Task: estimate the r2SCAN+U result for MgPdV₂O₆ (No. 38).
Answer: volume of the conventional unit cell (Z = 2) 295.4 Å³ and volume per atom 14.77 Å³

Q: What does hybrid DFT (HSE06) give for orthorhombic PrScO₃?
A: The cell volume V (20 atoms) is 261.8 Å³.

Task: estimate the DFT (r2SCAN) result for Pa₂BeB₁₀ (No. 65).
Answer: conventional cell volume (26 atoms) 244.1 Å³ and volume per atom 9.390 Å³

Task: estimate the BLYP result for Cu₂ZnBr₄ (No. 111).
Answer: volume of the conventional unit cell (7 atoms) 191.8 Å³ and volume per atom 27.40 Å³

Q: What does DFT-PBE give for LaTiNS2 (I212121)?
A: The unit-cell volume (Z = 4) is 365.9 Å³.

Q: What does DFT-PBEsol give for MgCd₂STe₂ (No. 156)?
A: The cell volume V is 183.1 Å³, the number of atoms in the cell is 6 and the volume per atom is 30.51 Å³.

Q: What does r2SCAN+rVV10 give for In₂BiSb (No. 65)?
A: The cell volume V is 613.8 Å³, the number of atoms in the cell is 16 and the volume per atom is 38.36 Å³.

Q: What does DFT (r2SCAN) give for MgZrIrGa (No. 216)?
A: The volume of the unit cell is 262.3 Å³, the number of atoms in the cell is 16 and the volume per atom is 16.39 Å³.

Q: What does MACE-MPA-0 (machine-learned potential) give for BaEuIr₂Ge₆ (No. 38)?
A: The cell volume V (Z = 2) is 422.4 Å³.

Task: estimate the r2SCAN+rVV10 result for ZnGa2As2 (P63/mmc).
Answer: unit cell volume (10 atoms) 208.0 Å³

Q: What does DFT-PBE give for ZrFe6Al6 (Immm)?
A: The cell volume is 355.2 Å³ and the number of formula units Z is 2.

Q: What does rVV10 give for NbRh₃ (No. 194)?
A: The cell volume is 121.8 Å³, the number of formula units Z is 2 and the volume per atom is 15.23 Å³.

Task: estimate the PET-OMAD-S (machine-learned potential) result for Cs2PbBr3I (I4mm).
Answer: volume of the conventional unit cell (14 atoms) 630.3 Å³ and volume per atom 45.02 Å³

Task: estimate the PET-OMat-S (machine-learned potential) result for Co₃NiCu₄ (No. 42).
Answer: cell volume V 363.8 Å³ and number of atoms in the cell 32

Q: What does r2SCAN+SOC give for YTaC₂ (No. 166)?
A: The unit cell volume (hexagonal axes, 12 atoms) is 157.7 Å³.

Task: estimate the r2SCAN+D3(BJ) result for MgBeZn₂S₄ (No. 156).
Answer: cell volume V 149.7 Å³ and number of formula units Z 1

Q: What does PET-OMat-S (machine-learned potential) give for MgAgCu₂ (No. 123)?
A: The volume of the conventional unit cell is 59.53 Å³ and the number of atoms in the cell is 4.

Q: What does DFT (r2SCAN) give for Mo5N6 (P63/mcm)?
A: The unit cell volume is 229.5 Å³, the number of formula units Z is 2 and the volume per atom is 10.43 Å³.

Task: estimate the r2SCAN-L result for YRh2Sn (I4/mmm).
Answer: conventional cell volume (8 atoms) 146.1 Å³

Q: What does DFT-PBE give for α-WO₃ (No. 129)?
A: The unit cell volume is 114.7 Å³ and the number of formula units Z is 2.

Task: estimate the DFT (r2SCAN) result for Fe₂Co₆Al₁₇Ge₃ (No. 38).
Answer: cell volume 758.8 Å³ and number of formula units Z 2

Task: estimate the DFT (r2SCAN) result for La3In2 (Immm).
Answer: unit-cell volume 322.3 Å³, number of formula units Z 2 and volume per atom 32.23 Å³

Q: What does r2SCAN+rVV10 give for KNa₂BS₃ (No. 59)?
A: The volume of the unit cell (14 atoms) is 333.5 Å³.

Q: What does DFT-PBEsol give for PtAg (No. 141)?
A: The unit cell volume (8 atoms) is 125.7 Å³.

Q: What does vdW-DF2 give for Au₂ZnSnSeTe₃ (No. 8)?
A: The unit cell volume is 553.7 Å³, the number of atoms in the cell is 16 and the volume per atom is 34.61 Å³.

Q: What does r2SCAN+U give for ScCr8Ti7F48 (P-1)?
A: The unit cell volume is 810.9 Å³ and the number of atoms in the cell is 64.

Q: What does MACE-MPA-0 (machine-learned potential) give for TiNbP₂ (No. 164)?
A: The volume of the conventional unit cell (Z = 1) is 61.85 Å³.

Q: What does r2SCAN+rVV10 give for RbAgZrBr₆ (No. 163)?
A: The unit cell volume is 632.5 Å³ and the number of atoms in the cell is 18.

Q: What does r2SCAN+rVV10 give for Ca₂InSbTe₄ (No. 65)?
A: The unit cell volume is 511.2 Å³ and the number of formula units Z is 2.

Q: What does MACE-MPA-0 (machine-learned potential) give for PbSi₇ (No. 160)?
A: The unit-cell volume (hexagonal axes, 24 atoms) is 543.7 Å³.

Task: estimate the DFT (r2SCAN) result for hexagonal close-packed Ta.
Answer: cell volume (2 atoms) 37.06 Å³

Task: estimate the DFT (r2SCAN) result for VReP₂ (No. 164).
Answer: cell volume V 54.05 Å³, number of formula units Z 1 and volume per atom 13.51 Å³